- SrMg₂In₄ (#139): r2SCAN bulk modulus 42 GPa